{"formula": "NiUB4", "sg": "No. 139", "xc": "DFT (r2SCAN)", "energy above hull [meV/atom]": 0.0, "cohesive energy [eV/atom]": 6.34, "states at Fermi level [per eV per atom]": 0.49, "unenhanced Sommerfeld coefficient [mJ/(mol K²)]": 6.96, "density [g/cm³]": 9.44, "formation energy with spin-orbit coupling [eV/atom]": -0.542}
{"formula": "TiPuAgS4", "sg": "No. 74", "xc": "DFT (r2SCAN)", "energy above hull [meV/atom]": 13, "cohesive energy [eV/atom]": 4.66, "states at Fermi level [per eV per atom]": 0.42, "unenhanced Sommerfeld coefficient [mJ/(mol K²)]": 7.00, "density [g/cm³]": 5.59, "formation energy with spin-orbit coupling [eV/atom]": -1.428}
{"formula": "ScZr3Mn8", "sg": "Cm", "xc": "DFT (r2SCAN)", "energy above hull [meV/atom]": 27, "cohesive energy [eV/atom]": 4.05, "states at Fermi level [per eV per atom]": 0.71, "unenhanced Sommerfeld coefficient [mJ/(mol K²)]": 20.2, "density [g/cm³]": 6.29}
{"formula": "Ru3NbGe2", "sg": "No. 123", "xc": "DFT (r2SCAN)", "energy above hull [meV/atom]": 113, "cohesive energy [eV/atom]": 5.77, "states at Fermi level [per eV per atom]": 0.56, "unenhanced Sommerfeld coefficient [mJ/(mol K²)]": 7.98, "density [g/cm³]": 10.48}
{"formula": "Pd2TiSn", "sg": "P4/mmm", "xc": "DFT (r2SCAN)", "energy above hull [meV/atom]": 104, "cohesive energy [eV/atom]": 4.56, "states at Fermi level [per eV per atom]": 0.31, "unenhanced Sommerfeld coefficient [mJ/(mol K²)]": 2.96, "density [g/cm³]": 9.27, "formation energy with spin-orbit coupling [eV/atom]": -0.523}
{"formula": "SrIrGaAl3", "sg": "Pmma", "xc": "DFT (r2SCAN)", "energy above hull [meV/atom]": 86, "cohesive energy [eV/atom]": 4.37, "states at Fermi level [per eV per atom]": 0.27, "unenhanced Sommerfeld coefficient [mJ/(mol K²)]": 3.84, "density [g/cm³]": 6.04, "formation energy with spin-orbit coupling [eV/atom]": -0.613}
{"formula": "RuCrV2", "sg": "No. 225", "xc": "DFT (r2SCAN)", "energy above hull [meV/atom]": 26, "cohesive energy [eV/atom]": 5.04, "states at Fermi level [per eV per atom]": 0.54, "unenhanced Sommerfeld coefficient [mJ/(mol K²)]": 5.08, "density [g/cm³]": 8.07}
{"formula": "La3Ag2Sn", "sg": "Cmmm", "xc": "DFT (r2SCAN)", "energy above hull [meV/atom]": 72, "cohesive energy [eV/atom]": 3.93, "states at Fermi level [per eV per atom]": 0.82, "unenhanced Sommerfeld coefficient [mJ/(mol K²)]": 11.64, "density [g/cm³]": 7.18, "formation energy with spin-orbit coupling [eV/atom]": -0.462}
{"formula": "Sr4N2I", "sg": "No. 166", "xc": "r2SCAN+rVV10", "energy above hull [meV/atom]": 11, "cohesive energy [eV/atom]": 3.76, "states at Fermi level [per eV per atom]": 0.13, "unenhanced Sommerfeld coefficient [mJ/(mol K²)]": 2.17, "density [g/cm³]": 4.28, "formation energy with spin-orbit coupling [eV/atom]": -1.067}
{"formula": "GaTi5Si2", "sg": "No. 140", "xc": "DFT (r2SCAN)", "energy above hull [meV/atom]": 43, "cohesive energy [eV/atom]": 5.11, "states at Fermi level [per eV per atom]": 0.66, "unenhanced Sommerfeld coefficient [mJ/(mol K²)]": 12.40, "density [g/cm³]": 4.81}
{"formula": "AgCa2GeSi2", "sg": "No. 69", "xc": "DFT (r2SCAN)", "energy above hull [meV/atom]": 1, "cohesive energy [eV/atom]": 3.90, "states at Fermi level [per eV per atom]": 0.14, "unenhanced Sommerfeld coefficient [mJ/(mol K²)]": 1.92, "density [g/cm³]": 4.01}
{"formula": "Al2Pt8Ni", "sg": "No. 12", "xc": "DFT (r2SCAN)", "energy above hull [meV/atom]": 81, "cohesive energy [eV/atom]": 5.70, "states at Fermi level [per eV per atom]": 0.72, "unenhanced Sommerfeld coefficient [mJ/(mol K²)]": 18.7, "density [g/cm³]": 17.28, "formation energy with spin-orbit coupling [eV/atom]": -0.466}
{"formula": "RuCo2Sc8", "sg": "No. 12", "xc": "DFT (r2SCAN)", "energy above hull [meV/atom]": 39, "cohesive energy [eV/atom]": 4.57, "states at Fermi level [per eV per atom]": 1.05, "unenhanced Sommerfeld coefficient [mJ/(mol K²)]": 27.3, "density [g/cm³]": 4.50}
{"formula": "HfRhAu", "sg": "I4mm", "xc": "DFT (r2SCAN)", "energy above hull [meV/atom]": 37, "cohesive energy [eV/atom]": 5.82, "states at Fermi level [per eV per atom]": 0.67, "unenhanced Sommerfeld coefficient [mJ/(mol K²)]": 4.74, "density [g/cm³]": 15.35, "formation energy with spin-orbit coupling [eV/atom]": -0.762}
{"formula": "Ir2MgSi", "sg": "No. 63", "xc": "DFT (r2SCAN)", "energy above hull [meV/atom]": 61, "cohesive energy [eV/atom]": 5.75, "states at Fermi level [per eV per atom]": 0.62, "unenhanced Sommerfeld coefficient [mJ/(mol K²)]": 5.88, "density [g/cm³]": 12.72, "formation energy with spin-orbit coupling [eV/atom]": -0.574}
{"formula": "Y3RhIn2Al3", "sg": "P-62m", "xc": "DFT (r2SCAN)", "energy above hull [meV/atom]": 15, "cohesive energy [eV/atom]": 4.45, "states at Fermi level [per eV per atom]": 0.32, "unenhanced Sommerfeld coefficient [mJ/(mol K²)]": 6.75, "density [g/cm³]": 5.76}
{"formula": "Al3SrGe3", "sg": "No. 148", "xc": "DFT (r2SCAN)", "energy above hull [meV/atom]": 81, "cohesive energy [eV/atom]": 3.73, "states at Fermi level [per eV per atom]": 0.31, "unenhanced Sommerfeld coefficient [mJ/(mol K²)]": 5.18, "density [g/cm³]": 3.76}
{"formula": "AlGa", "sg": "No. 12", "xc": "DFT (r2SCAN)", "energy above hull [meV/atom]": 92, "cohesive energy [eV/atom]": 3.12, "states at Fermi level [per eV per atom]": 0.39, "unenhanced Sommerfeld coefficient [mJ/(mol K²)]": 1.82, "density [g/cm³]": 4.85}
{"formula": "Au5Ba", "sg": "No. 155", "xc": "DFT (r2SCAN)", "energy above hull [meV/atom]": 200, "cohesive energy [eV/atom]": 3.48, "states at Fermi level [per eV per atom]": 0.27, "unenhanced Sommerfeld coefficient [mJ/(mol K²)]": 3.90, "density [g/cm³]": 13.34, "formation energy with spin-orbit coupling [eV/atom]": -0.265}
{"formula": "Rh2Ba2Ge", "sg": "No. 15", "xc": "DFT (r2SCAN)", "energy above hull [meV/atom]": 53, "cohesive energy [eV/atom]": 4.26, "states at Fermi level [per eV per atom]": 0.68, "unenhanced Sommerfeld coefficient [mJ/(mol K²)]": 8.05, "density [g/cm³]": 7.32}
{"formula": "BiSn3Rh4", "sg": "No. 6", "xc": "DFT (r2SCAN)", "energy above hull [meV/atom]": 2, "cohesive energy [eV/atom]": 4.65, "states at Fermi level [per eV per atom]": 0.43, "unenhanced Sommerfeld coefficient [mJ/(mol K²)]": 8.16, "density [g/cm³]": 10.57, "formation energy with spin-orbit coupling [eV/atom]": -0.395}
{"formula": "In3RhMg2", "sg": "No. 51", "xc": "DFT (r2SCAN)", "energy above hull [meV/atom]": 0.0, "cohesive energy [eV/atom]": 3.01, "states at Fermi level [per eV per atom]": 0.31, "unenhanced Sommerfeld coefficient [mJ/(mol K²)]": 4.32, "density [g/cm³]": 6.52}
{"formula": "Pt4CuZnAl2", "sg": "R-3m", "xc": "DFT (r2SCAN)", "energy above hull [meV/atom]": 59, "cohesive energy [eV/atom]": 5.17, "states at Fermi level [per eV per atom]": 0.41, "unenhanced Sommerfeld coefficient [mJ/(mol K²)]": 7.84, "density [g/cm³]": 14.27, "formation energy with spin-orbit coupling [eV/atom]": -0.723}
{"formula": "Mn2LaGe2", "sg": "No. 139", "xc": "DFT (r2SCAN)", "energy above hull [meV/atom]": 0.0, "states at Fermi level [per eV per atom]": 0.42, "unenhanced Sommerfeld coefficient [mJ/(mol K²)]": 5.00, "density [g/cm³]": 6.63}
{"formula": "Pd6Ca2BSb", "sg": "No. 166", "xc": "DFT (r2SCAN)", "energy above hull [meV/atom]": 59, "cohesive energy [eV/atom]": 4.39, "states at Fermi level [per eV per atom]": 0.43, "unenhanced Sommerfeld coefficient [mJ/(mol K²)]": 10.2, "density [g/cm³]": 7.56, "formation energy with spin-orbit coupling [eV/atom]": -0.638}
{"formula": "ZnPd2Mo", "sg": "No. 123", "xc": "DFT (r2SCAN)", "energy above hull [meV/atom]": 96, "cohesive energy [eV/atom]": 4.09, "states at Fermi level [per eV per atom]": 0.38, "unenhanced Sommerfeld coefficient [mJ/(mol K²)]": 3.60, "density [g/cm³]": 10.75}
{"formula": "VHf2Si2", "sg": "No. 127", "xc": "DFT (r2SCAN)", "energy above hull [meV/atom]": 37, "cohesive energy [eV/atom]": 6.12, "states at Fermi level [per eV per atom]": 0.44, "unenhanced Sommerfeld coefficient [mJ/(mol K²)]": 5.15, "density [g/cm³]": 9.36, "formation energy with spin-orbit coupling [eV/atom]": -0.779}
{"formula": "Al3GaCu12", "sg": "No. 123", "xc": "DFT (r2SCAN)", "energy above hull [meV/atom]": 11, "cohesive energy [eV/atom]": 3.94, "states at Fermi level [per eV per atom]": 0.29, "unenhanced Sommerfeld coefficient [mJ/(mol K²)]": 10.7, "density [g/cm³]": 7.84}
{"formula": "Pt9CoSc2", "sg": "No. 123", "xc": "DFT (r2SCAN)", "energy above hull [meV/atom]": 14, "cohesive energy [eV/atom]": 6.10, "states at Fermi level [per eV per atom]": 0.72, "unenhanced Sommerfeld coefficient [mJ/(mol K²)]": 20.3, "density [g/cm³]": 17.18, "formation energy with spin-orbit coupling [eV/atom]": -0.748}
{"formula": "K3Sr(BO3)2", "sg": "P-3m1", "xc": "DFT (r2SCAN)", "energy above hull [meV/atom]": 37, "cohesive energy [eV/atom]": 5.18, "states at Fermi level [per eV per atom]": 0.41, "unenhanced Sommerfeld coefficient [mJ/(mol K²)]": 11.8, "density [g/cm³]": 2.74}
{"formula": "RuSr2N2", "sg": "No. 139", "xc": "DFT (r2SCAN)", "energy above hull [meV/atom]": 61, "cohesive energy [eV/atom]": 4.50, "states at Fermi level [per eV per atom]": 0.12, "unenhanced Sommerfeld coefficient [mJ/(mol K²)]": 1.40, "density [g/cm³]": 5.26}
{"formula": "zirconium carbosulfide (Zr2CS)", "sg": "No. 160", "xc": "DFT (r2SCAN)", "energy above hull [meV/atom]": 23, "cohesive energy [eV/atom]": 7.02, "states at Fermi level [per eV per atom]": 0.08, "unenhanced Sommerfeld coefficient [mJ/(mol K²)]": 0.72, "density [g/cm³]": 6.07, "observed": "Zr2CS (P63/mmc): density 6.2 g/cm³ (theoretical density from lattice parameters)"}